Y₄Al intermetallic (I4/m, no. 87)
functional: DFT (r2SCAN)
mean Bader effective charge Q_B of Y: 0.58 e
mean Bader effective charge Q_B of Al: -2.30 e

Na3PaHf2S6 (C2/m)
functional: DFT (r2SCAN)
mean Bader effective charge Q_B of Na: 0.86 e
mean Bader effective charge Q_B of Pa: 2.02 e
mean Bader effective charge Q_B of Hf: 1.94 e
mean Bader effective charge Q_B of S: -1.42 e

gallium zirconium bromide (GaZrBr₅) (C2/c, no. 15)
functional: r2SCAN+rVV10
mean Bader effective charge Q_B of Ga: 0.71 e
mean Bader effective charge Q_B of Zr: 2.25 e
mean Bader effective charge Q_B of Br: -0.59 e

Ge7 H8 N2 O15 (C2/c, no. 15)
functional: DFT (r2SCAN)
mean Bader effective charge Q_B of N: -1.19 e
mean Bader effective charge Q_B of H: 0.51 e
mean Bader effective charge Q_B of Ge: 2.52 e
mean Bader effective charge Q_B of O: -1.29 e